First-principles data

Compound & Symmetry & Theory & Result & measured \\
\hline
tetragonal hafnium oxide & - & DFT (PBE) & orientationally averaged electronic relative permittivity ε$_r$,∞ 5.024 & HfO2 (phase not stated): electronic permittivity 4 (refractive index squared) \\
CdSb$_4$Se$_7$ & No. 164 & G0W0 with spin-orbit coupling & theoretical band gap 0.42 eV & - \\